Calculated properties

With r2SCAN+U+rVV10, we obtain for Cs2NaWCl6 [Fm-3m] a cesium electric field gradient (Vzz) of 0.005 ×10²¹ V/m², an electric field gradient asymmetry η at the cesium nucleus of 0.00, a Cs quadrupolar coupling constant CQ (absolute value) of 0.0004 MHz, a highest ν_NQR(Cs) of 0.0001 MHz, a sodium electric field gradient (Vzz) of 0.00 ×10²¹ V/m² and a tungsten electric field gradient (Vzz) of 0.01 ×10²¹ V/m².
With HSE06 hybrid DFT, we obtain for MgFe3P2 [No. 12] a computed electronic band gap of 0.00 eV.
Calculations on SiSCl [No. 2] with r2SCAN + spin-orbit coupling yield a r2SCAN band gap with spin-orbit coupling of 2.77 eV.
Calculations on V9Os3Ir2B22 [No. 187] (along: 0 0 1) with r2SCAN meta-GGA yield a theoretical tensile strength along c of 51.2 GPa and an elongation at peak tensile stress of 20 %.
With HSE06 hybrid DFT, we obtain for alpha-Fe2O3 ([11-20]–[0001] shear strain: +2.25%) a maximum spin magnetic moment on a single atom of 4.264 μB. When unstrained Fe2O3 (α, corundum, R-3c) is measured, the ordered moment is 5 μB (for Fe).
With r2SCAN meta-GGA, we obtain for LaMg2MnN4 [No. 31] a number of electrons in occupied 5d states per La atom of 1.5, a centre of gravity of the occupied La 5d states with respect to the top of the valence band of -3.29 eV, a number of electrons in occupied 4f states per La atom of 0.2, a centre of gravity of the occupied La 4f states with respect to the top of the valence band of -2.38 eV, a number of electrons in occupied 3d states per Mn atom of 5.0 and a centre of gravity of the occupied Mn 3d states with respect to the top of the valence band of -3.83 eV.
Calculations on Zn3BeSe4 [No. 215] with ensemble Monte Carlo (on r2SCAN's valleys corrected by HSE06) yield a mean electron velocity over the first 50 nm of travel (E = 100 kV/cm) of 2.83 10⁷ cm/s and an electron vd (100 kV/cm) of 1.06 10⁷ cm/s.
Calculations on MgSc4Al5 [No. 123] with HSE06 hybrid DFT yield a N(E) within ~0.2 eV of EF of 0.408 states/eV per atom.
With HSE06 + spin-orbit coupling, we obtain for the junction between InAs and In0.6875Al0.3125As0.75Sb0.25 on InAs(110) a conduction band step from the first layer to the second layer of 0.440 eV, a valence band step from the second layer to the first layer of -0.114 eV, a computed bandgap of the first layer of 0.300 eV and a computed bandgap of the second layer of 0.625 eV.
Calculations on Sc4Ni3Cu [No. 123] with r2SCAN meta-GGA yield a mean atoms-in-molecules (AIM) charge on Sc of 1.49 e, a mean atoms-in-molecules (AIM) charge on Ni of -1.52 e and a mean atoms-in-molecules (AIM) charge on Cu of -1.37 e.
With HSE06 hybrid DFT, we obtain for Na2Mo3Se4 [No. 2] a computed Eg^dir of 1.91 eV and a computed band gap with SOC of 1.78 eV.
Calculations on La8As3PSe4 [No. 5] with PET-OMAD-S (machine-learned potential) yield a transverse acoustic velocity vT in polycrystalline form of 1.781 km/s and a Debye characteristic temperature from elastic data of 197.0 K.
With r2SCAN meta-GGA, we obtain for Sr3CaNi [No. 221] a strontium electric field gradient (Vzz) of -4.95 ×10²¹ V/m², an electric field gradient asymmetry η at the strontium nucleus of 0.00, a Sr quadrupolar coupling constant CQ (absolute value) of 36.5 MHz, a highest ν_NQR(Sr) of 6.08 MHz, a calcium electric field gradient (Vzz) of 0.00 ×10²¹ V/m² and a nickel electric field gradient (Vzz) of 0.00 ×10²¹ V/m².
With r2SCAN+rVV10, we obtain for In2Ge2O7(010) (C2/m) covered by SnO2(110) (P4_2/mnm) a work of interfacial separation of 1.19 J m⁻², a d_min (film–substrate) of 2.03 angstrom and an interface dipole Δ of 0.602 eV.
Calculations on CoCdGe [No. 129] with r2SCAN meta-GGA yield an atomic volume of 16.1 Å³ per atom.
Calculations on Na2TiAlTe4 [No. 164] (superlattice period 1 + 1) with r2SCAN meta-GGA yield a net magnetic moment μ of 0.12 μB per atom.
With PET-OMat-S (machine-learned potential), we obtain for YPt3B2 [P6/mmm] a Hill-averaged shear modulus GH of 82.75 GPa, a Young's modulus E in the Hill approximation of 218.6 GPa, an elastic stiffness c11 of 344.8 GPa, an elastic stiffness c12 of 142.0 GPa, an elastic stiffness c13 of 129.6 GPa and an elastic stiffness c33 of 339.4 GPa.
Calculations on Ca6InO8 [Fm-3m] with r2SCAN meta-GGA yield an ε1 at 633 nm of 3.6 and an ε″(633 nm) of 0.40.
Calculations on La3Ni4Ge2Si2 [Immm] with r2SCAN meta-GGA yield a N(EF) of 0.74 per eV per atom.
Calculations on La5Si4 [P41212] with r2SCAN meta-GGA yield a μ0M of 0.091 T and a spin polarization ratio at the Fermi level of 23 %.
With r2SCAN meta-GGA, we obtain for Sr4N2HI [No. 166] a nitrogen electric field gradient (Vzz) of 1.21 ×10²¹ V/m², an electric field gradient asymmetry η at the nitrogen nucleus of 0.00, a N quadrupolar coupling constant CQ (absolute value) of 0.596 MHz, a highest ν_NQR(N) of 0.447 MHz, a hydrogen electric field gradient (Vzz) of 0.01 ×10²¹ V/m² and an electric field gradient asymmetry η at the hydrogen nucleus of 0.00.
With r2SCAN meta-GGA, we obtain for Ti2Ge [P-62m] a mass density of 5.74 g cm⁻³, an energy relative to competing phases of -4 meV per atom, a cohesive energy Ec of 5.09 eV per atom and a Fermi-level density of states of 0.54 per eV per atom.
With r2SCAN meta-GGA, we obtain for La3CuAl [No. 12] a C11 of 44.4 GPa, a C12 of 31.2 GPa, a C13 of 28.8 GPa, a C22 of 73.6 GPa, a C23 of 36.2 GPa and a C33 of 60.1 GPa.
Calculations on Pb5Se5S [No. 12] with DFT (PBEsol) yield an atomic volume of 28.4 Å³ per atom.
Calculations on K2NaRhI4Br2 [C2/m] with r2SCAN meta-GGA (remark: without LO-TO splitting) yield a highest phonon wavenumber at q = 0 (without LO–TO splitting) of 237 cm^-1.
Calculations on Hf2TiO6 [No. 15] with G₀W₀@r2SCAN (with r2SCAN's spin-orbit coupling added) yield a computed G0W0+SOC direct band gap of 5.26 eV and a computed energy of the minimum direct gap above Eg in G₀W₀ with SO coupling of 0.00 eV.
Calculations on Sr2ZnIn4Ga3 [No. 115] with r2SCAN meta-GGA yield a formation energy of -0.41 eV per atom.
Calculations on PdS [No. 194] with BEEF-vdW (remark: doubtful) yield an average Fermi velocity of 3.367 10⁵ m/s.
With r2SCAN+rVV10 shifted to the HSE06 gap, we obtain for Rb3Pb2Br5Cl2 [No. 139] a real part of the refractive index at 589 nm with the electric field perpendicular to c of 2.11 and a n (E ∥ c, λ = 589 nm) of 1.92.
With r2SCAN+rVV10, we obtain for Ta2Se9 [P-1] a C44 of 18.2 GPa, a C55 of 14.1 GPa, a C66 of 14.4 GPa, a C14 of 4.7 GPa, a C15 of 10.3 GPa and a C16 of 8.1 GPa.
Calculations on Ba2Mg6Si2Ge [No. 46] with HSE06 hybrid DFT (remark: doubtful: it includes the strain energy of another functional's geometry) yield a formation energy of -0.30 eV per atom.
With r2SCAN meta-GGA, we obtain for non-crystalline Ni-Ta-Zr-P (24 at.% Ta, 14 at.% Zr and 11 at.% P, balance Ni) (remark: a learned potential made the glass; this method failed its lab check) a κ_total(600 K) of 8.39 W/mK.